DFT results

* Na3RuH7 [P42/mnm], holes: r2SCAN with spin–orbit coupling (remark: The holes are so heavy that they may hop rather than move in bands, which the calculation assumes) 600 K Seebeck coefficient when doped to 1e+18 carriers per cubic centimeter 882 uV/K, 600 K Seebeck coefficient when doped to 1e+19 carriers per cubic centimeter 684 uV/K, 600 K Seebeck coefficient when doped to 1e+20 carriers per cubic centimeter 486 uV/K, 600 K Seebeck coefficient when doped to 1e+21 carriers per cubic centimeter 286 uV/K
* Sn<sub>4</sub>InAlMn<sub>6</sub>Zr [P-6m2, No. 187]: PBEsol electronic DOS in a window of about ±0.4 eV centered on the Fermi energy 0.747 states/eV per atom, spin polarization near the Fermi level 1.62 %, highest spin moment of any atom 2.258 μB, ΔH<sub>mix</sub> relative to ZrMn<sub>6</sub>AlSn<sub>5</sub> (P-6m2) and ZrMn<sub>6</sub>AlIn<sub>5</sub> (P-6m2) -11.78 meV per atom
* P<sub>3</sub>N<sub>5</sub>(10-2) surface [P2<sub>1</sub>/c, No. 14]: r2SCAN surface ionization energy 7.57 eV
* In<sub>2</sub>PdEu(021) surface [Cmcm, No. 63], Eu-terminated, with In beneath: r2SCAN scalar surface stress ½ Tr f (positive if tensile) 1.0 N/m
* Si<sub>2</sub>NCl<sub>5</sub> [P2<sub>1</sub>/c, No. 14]: r2SCAN+rVV10 m<sub>h</sub>* (5° from c*) 7.2 m0, effective hole mass along a direction 5° from the a axis 11 m0, effective hole mass parallel to b 32 m0
* Th<sub>2</sub>N<sub>2</sub>Se [P-3m1, No. 164]: r2SCAN 11 component of the elastic stiffness tensor in Voigt notation 208 GPa, 12 component of the elastic stiffness tensor in Voigt notation 101 GPa, 13 component of the elastic stiffness tensor in Voigt notation 73.7 GPa, 33 component of the elastic stiffness tensor in Voigt notation 195 GPa, 44 component of the elastic stiffness tensor in Voigt notation 73.8 GPa, 14 component of the elastic stiffness tensor in Voigt notation -6.5 GPa
* Fe<sub>2</sub>PoBr<sub>8</sub> [C2/m, No. 12]: HSE06 calculated direct band gap 2.28 eV, calculated E<sub>gap</sub> with SO coupling 1.40 eV
* AgZn5 [F-43m]: LAK (remark: doubtful: it includes the strain energy of another functional's geometry) formation energy 0.07 eV per atom
* TlZnCsF<sub>4</sub> [I4mm, No. 107]: PBEsol formation energy -2.28 eV per atom
* DyCo₂Ge₂ [I4/mmm]: r2SCAN Ge quadrupolar coupling constant C<sub>Q</sub> (absolute value) 37.4 MHz, position of the highest-frequency peak in the germanium NQR spectrum 6.23 MHz
* SnBeSb<sub>2</sub> [I-42d, No. 122]: vdW-DF-cx theoretical density 5.54 g/cc, density of states at the Fermi energy 0.01 per eV per atom
* In<sub>4</sub>NAs<sub>3</sub> [Pmm2, No. 25], -0.75% (001) biaxial strain: HSE06 electronic DOS in a window of about ±0.2 eV centered on the Fermi energy 0.015 states/eV per atom